At the DFT-PBEsol level, Rh$_2$TiGe$_2$ [#69] shows a cell volume (20 atoms) of 313.5 Å³.
According to DFT-r2SCAN, TaHf$_2$B$_6$ [#191] has a cell volume of 86.31 Å³ and a number of atoms in the cell of 9.
According to DFT-r2SCAN, Mo$_4$Ti$_2$Si$_5$ [#72] has a unit cell volume (Z = 4) of 635.4 Å³ and a volume per atom of 14.44 Å³.
At the DFT-PBEsol level, Mg4Pd6SnPb [C2/m] shows a volume of the conventional unit cell of 395.6 Å³ and a number of formula units Z of 2.
According to r2SCAN+rVV10, Ni$_2$MgCa$_2$ [#71] has a volume of the conventional unit cell of 206.4 Å³ and a number of atoms in the cell of 10.
At the MS1 level, ScAgSiSe$_4$ [#82] shows a unit-cell volume (14 atoms) of 373.8 Å³ and a volume per atom of 26.70 Å³.
According to DFT-PBEsol, ScIn2N3 [Immm] has a unit cell volume of 145.8 Å³ and a number of formula units Z of 2.
According to DFT-r2SCAN, TiCdLu$_2$O$_6$ [#6] has a conventional cell volume of 132.1 Å³ and a number of atoms in the cell of 10.